DFT results

compound & space group & theory & result \\
\hline
cubic Zr-Tl compound ZrTl$_6$ & Fm$\bar{3}$m, no. 225 & DFT-PBEsol & cell volume V (28 atoms) 760.5 Å³ \\
monoclinic aluminum titanium oxide Al$_2$Ti$_2$O$_7$ & C2/c, no. 15 & DFT-PBEsol & unit cell volume (44 atoms) 519.8 Å³; volume per atom 11.81 Å³ \\
orthorhombic ordered Zn$_{0.25}$Cd$_{0.75}$Te & Amm2, no. 38 & bond-order (force field) & conventional cell volume (16 atoms) 551.9 Å³ \\
ZrTiN2 & R-3m & DFT-r2SCAN & volume of the conventional unit cell (hexagonal axes) 129.5 Å³; number of formula units Z 3 \\